DFT results

Compound & Symmetry & Functional & Number of interstitial electrons per formula unit \\
\hline
Y3Mg8 & R-3m & r2SCAN & 0.65 \\